When rhombohedral Sc2Se3 (scandium(III) selenide) in R-3m is calculated with r2SCAN+rVV10, the Sc RMS displacement per axis at 0 K is 0.048 Å and the Se RMS displacement per axis at 0 K is 0.043 Å. When langasite-type CTAS is calculated with r2SCAN meta-GGA, the Ca RMS displacement per axis at 0 K is 0.052 Å, the Al RMS displacement per axis at 0 K is 0.045 Å, the Ta RMS displacement per axis at 0 K is 0.029 Å, the Si RMS displacement per axis at 0 K is 0.042 Å and the O RMS displacement per axis at 0 K is 0.057 Å.